Calculated properties

crystal	space group	system	theory	remark	result	measured
CaZnAs	C2/m, no. 12	-	HSE06+SOC	-	intrinsic σ/τ along the most conductive axis at 600 K 0.0048 ×10¹⁸ per Ω m s; intrinsic σ/τ along the most conductive axis at 900 K 0.10 ×10¹⁸ per Ω m s; second-largest principal value of intrinsic σ/τ at 600 K 0.0040 ×10¹⁸ per Ω m s; second-largest principal value of intrinsic σ/τ at 900 K 0.083 ×10¹⁸ per Ω m s; smallest principal value of intrinsic σ/τ at 600 K 0.0016 ×10¹⁸ per Ω m s; smallest principal value of intrinsic σ/τ at 900 K 0.039 ×10¹⁸ per Ω m s	-
Ag2SiS3	P21/c	-	r2SCAN meta-GGA	-	r.m.s. amplitude of vibration of sulfur parallel to the a axis at 298 K 0.128 Å; √⟨u_b²⟩ of S at 298 K 0.129 Å; √⟨u_c²⟩ of S at 298 K 0.142 Å	-
RuSb2 (010) covered by cubic CdSe (110)	-	-	r2SCAN+rVV10 with HSE06 band edges	-	valence band offset of the film with respect to the substrate -0.662 eV; conduction band offset of the film with respect to the substrate 0.207 eV	-
Ba2PbO4	Pbam	-	HSE06 hybrid DFT	-	calculated direct band gap 2.928 eV	-
FrScPo2	P63/mmc	-	r2SCAN+rVV10 shifted to the HSE06 gap	-	calculated E_onset − Eg 0.41 eV; photon energy hν at the 10 per micron onset of direct absorption 1.82 eV; α at 589 nm (direct transitions only) 19 per μm; theoretical maximum power conversion efficiency of a 0.5 μm thick solar cell from direct absorption 20.7 %	-
YbNiH3	Pm-3m, no. 221	-	r2SCAN meta-GGA	-	real part of the dielectric function at 633 nm 4.2; optical dielectric constant (imaginary part, 633 nm) 4.6	-
TiAg2	P4/nmm, no. 129	-	r2SCAN meta-GGA	-	E_form 0.0 eV atom⁻¹	-
AgClO4·H2O	Pbca, no. 61	-	r2SCAN+rVV10	-	energy above the convex hull 112 meV atom⁻¹; E_coh 3.02 eV atom⁻¹; mass per unit volume 3.73 g/cm3	-
β1-Cu3Al	Fm-3m, no. 225	under uniaxial strain of +0.5% in the [111] direction	r2SCAN meta-GGA	-	unit-cell parameter a 5.790 Å; mass per unit volume 7.446 g/cm3; average nearest-neighbor distance ⟨dNN⟩ 2.504 Å; shortest Cu–neighbor distance in the first coordination shell 2.504 Å; maximum distance from Cu to its first-shell neighbors 2.517 Å; mean lateral strain ε_lat -0.103 %	unstrained Cu3Al (DO_3, Fm-3m): a = 5.84 Å
ThCr2Si2-type SrRh2As2	-	-	r2SCAN meta-GGA	metallic, and in good metals electrons carry most of the heat	electronic thermal conductivity from the Wiedemann–Franz law at 300 K 14 W/mK; Pugh's ratio B/G 2.68; longitudinal sound velocity 4.14 km s⁻¹; transverse elastic wave velocity vt 2.07 km s⁻¹; mean sound velocity vm 2.32 km s⁻¹; Debye temperature θD 255 K; minimum lattice thermal conductivity κ_min 0.63 W/mK	-
CuSnIrS4	Imma, no. 74	calculated at 600 K	r2SCAN meta-GGA	-	frequency at which the normalised accumulated lattice thermal conductivity reaches 50% 44 cm^-1; frequency at which the normalised accumulated lattice thermal conductivity reaches 90% 121 cm^-1	-
Ti2AsF	Pc	-	r2SCAN+rVV10	-	E_form -1.8 eV atom⁻¹	-
Ag5Al2F12	C2/m, no. 12	-	r2SCAN meta-GGA	-	ΔE to next VB (same spin) 0.17 eV	-
inverse Heusler Fe2CoSi	F-43m, no. 216	biaxially strained by +0.75% in the (001) plane	r2SCAN meta-GGA	-	lowest zone-center optical phonon frequency (negative if imaginary) 267.1 cm^-1	-
Y4Mo4O11	Pbam, no. 55	-	r2SCAN+U	-	second-order elastic constant C44 42.3 GPa; second-order elastic constant C55 41.0 GPa; second-order elastic constant C66 64.4 GPa	-
Sn2P2S6	Pc, no. 7	-	r2SCAN meta-GGA	-	bulk elastic modulus 15 GPa	-
UNi2B2C	I4/mmm, no. 139	-	r2SCAN meta-GGA	-	electric field gradient Vzz at Ni 1.16 ×10²¹ V/m²; electric field gradient asymmetry η at the nickel nucleus 0.06; unsigned quadrupole coupling constant (QCC) of Ni 4.56 MHz; position of the highest-frequency peak in the nickel NQR spectrum 2.28 MHz; electric field gradient Vzz at B -0.90 ×10²¹ V/m²; electric field gradient asymmetry η at the boron nucleus 0.08	-
Rb2UNpSe6	Fm-3m, no. 225	-	r2SCAN+rVV10	-	on-site magnetic moment m_U 0.35 μ_B; on-site magnetic moment m_Np 2.97 μ_B; on-site magnetic moment m_Se -0.08 μ_B	-
KLi2(OH)3	P21/m, no. 11	-	r2SCAN+rVV10	-	highest phonon frequency ω_max 3746 cm^-1; maximum longitudinal phonon frequency at the Gamma point 3746 cm^-1; mean phonon frequency 791 cm^-1; first-moment Debye temperature 1517 K; width of the largest phonon bandgap 2395 cm^-1; ZPE 147.1 meV atom⁻¹	-
Y4N2Te2Se	C2/m, no. 12	-	r2SCAN meta-GGA	-	mh* along b 0.15 m_0; hole effective mass along [001] 1.0 m_0; effective hole mass mh along the reciprocal axis a* 1.8 m_0	-
PtPdAgIn	Pmmm, no. 47	-	PBEsol+DMFT	-	largest long-lived d-shell local moment in the paramagnetic state 0.013 μ_B; largest unscreened (instantaneous) d-shell local moment 0.666 μ_B; quasiparticle mass renormalization 1.007	-
Ca2AuCuP2	P-6m2, no. 187	biaxially strained by +0.5% in the (10-10) plane	SevenNet-0 (machine-learned potential)	without LO-TO splitting	highest-frequency Γ mode without LO–TO splitting 310 cm^-1	-
PdZnInGa	Cm	-	r2SCAN meta-GGA	-	number of 5p electrons per indium atom in filled states 2.2; mean energy of the filled indium 5p states measured from the Fermi level -3.87 eV; number of 4s electrons per gallium atom in filled states 1.3; mean energy of the filled gallium 4s states measured from the Fermi level -6.35 eV; number of 4p electrons per gallium atom in filled states 2.3; mean energy of the filled gallium 4p states measured from the Fermi level -3.58 eV	-
(111)-oriented L12 PtNi3 surface	Pm-3m, no. 221	4.2 Å thick film	DFT-LDA	-	net spin moment 0.6 μB per atom	-
MnSb2	I4/mcm, no. 140	-	MACE-MPA-0 (machine-learned potential)	without LO-TO splitting	highest-frequency Γ mode without LO–TO splitting 123 cm^-1	-
Mg3Au3Al2	P63/mcm	-	r2SCAN meta-GGA	-	mean Bader atomic volume of magnesium 7.0 Å3; mean Bader atomic volume of gold 34.3 Å3; mean Bader atomic volume of aluminum 9.3 Å3	-
AgSnSiSe4	I-4	-	r2SCAN+rVV10	elastically unstable	mass per unit volume 4.78 g/cm3	-
Ru2TeS3	R3	(01-12) surface	r2SCAN+rVV10	-	surface formation energy 1.3 J/m²	-
Zr3Mo	Imm2, no. 44	-	r2SCAN meta-GGA	-	σ_abs/V for a small spherical nanoparticle in water at λ = 400–700 nm 12 μm²/μm³; σ_abs/V for a small spherical nanoparticle in water at λ = 700–1350 nm 4.9 μm²/μm³	-
amorphous Ni7Pd3	-	-	r2SCAN meta-GGA	a learned potential made the glass; some cells are partly ordered; not converged	thermoelectric power (TEP) at 300 K 5.3 μV K⁻¹	-
AuAsTe	C2/c, no. 15	-	HSE06 hybrid DFT	-	average volume per atom 27 Å³/atom	-
Cu2Ga2Te3Se	C2, no. 5	-	r2SCAN+SOC	The undoped crystal's own electrons and holes change the coefficient by 10 μV/K or more up to 10¹⁹ per cm³ at 900 K, and the second set's often at heavier doping and lower temperature too. Those values hang on the gap, and on giving electrons and holes the same relaxation time. r2SCAN usually makes a gap too narrow. HSE06 gives these bands a gap of 1.19 eV	intrinsic carrier density at 300 K 3e+13 per cm³; intrinsic carrier density at 600 K 3.9e+16 per cm³; intrinsic carrier density at 900 K 7.3e+17 per cm³	-